Calculated properties

| formula | space group | case | theory | ideal shear strength (ISS) [GPa] | shear strain γ at the maximum of the stress–strain curve [%] |
|---|---|---|---|---|---|
| Mn$_{2}$TiO$_{6}$ | P-31m | plane: (0 0 1), along: 1 0 0 | DFT (r2SCAN) | 30.0 | 30 |